First-principles data

| formula | space group | system | method | remark | result |
|---|---|---|---|---|---|
| titanium gallium carbide Ti₅Ga₂C₃ | R-3m | - | r2SCAN | - | bulk modulus B 163 GPa |
| barium iridium silicide BaIr₄Si₄ | I4/m | - | r2SCAN | metallic, and in good metals electrons carry most of the heat | Pugh's ductility index (B/G) 2.73; P-wave velocity VP 4.86 km/s; shear sound velocity 2.41 km/s; mean sound velocity vm 2.71 km/s; TD 310 K; theoretical minimum κL 0.80 W m-1 K-1 |
| PbTl2Se2O8 | R-3m | - | HSE06 | - | density 6.638 g cm⁻³; average distance from each atom to its closest neighbor 1.868 angstrom; lattice parameter along the a axis 5.863 angstrom; lattice constant c 22.73 angstrom; mean bond length between the Pb site and its 6 nearest neighbours 2.644 angstrom |
| manganese aluminum silicide MnAlSi | Fdd2 | - | HSE06 with spin-orbit coupling where it matters, at 300 K | without spin-orbit coupling | conduction-band DOS effective mass from HSE06 1.05 mₑ |
| lithium manganese hydride Li₃MnH₇ | Cm | - | r2SCAN | - | average volume per atom 7.2 Å3/atom |
| perovskite LaRhO₃ | - | - | r2SCAN | - | orientationally averaged static dielectric constant ε(0) 21.0; mean polar optical phonon energy 43 meV; mean energy of the phonon modes ⟨Eph⟩ 39 meV |
| intermetallic Sr₂CaAu(010) | Pnma | d_slab = 10.3 Å | r2SCAN | - | average distance from each atom to its closest neighbor 3.106 angstrom; height difference between the highest and lowest nuclei in the film 8.772 angstrom; shortest interatomic distance 3.027 angstrom |
| hafnium rhodium arsenide HfRhAs | Pnma | - | r2SCAN | - | enthalpy of formation -1.06 eV per atom |